{"formula": "Cs6NbSb3", "sg": "P21/m", "xc": "r2SCAN+rVV10", "unit cell volume [Å³]": 894.0, "number of atoms in the cell": 20}
{"formula": "monoclinic Co₄PdS₈", "sg": "C2/m", "xc": "DFT (r2SCAN)", "unit cell volume (Z = 2) [Å³]": 413.1, "volume per atom [Å³]": 15.89}
{"formula": "orthorhombic K₂NiP₂", "sg": "Cmcm", "xc": "DFT (r2SCAN)", "unit cell volume (20 atoms) [Å³]": 488.0}
{"formula": "BaSrHf2O6", "sg": "P4/mmm", "xc": "DFT (r2SCAN)", "unit cell volume [Å³]": 141.3, "number of formula units Z": 1}